DFT results

With r²SCAN+rVV10, we obtain for B6O (0001) [R-3m] with a SiC2N4 (111) [Pn-3m] overlayer a shortest distance across the interface of 1.42 Å. With r²SCAN+rVV10, we obtain for Ge (110) [Fd-3m] with a ScGe (010) [Cmcm] overlayer a shortest distance across the interface of 2.63 Å and an interfacial dipole shift of -1.92 eV. With r²SCAN+rVV10, we obtain for K2Se (111) [Fm-3m] with an Ag (111) [Fm-3m] overlayer a shortest distance across the interface of 2.97 Å and an interfacial dipole shift of 2.55 eV. Calculations on ZnAs2 (100) [P2_1/c] with a Pb2ZrTiO6 (110) [I4mm] [perovskite (100)] overlayer with r²SCAN+rVV10 yield a shortest distance across the interface of 1.79 Å.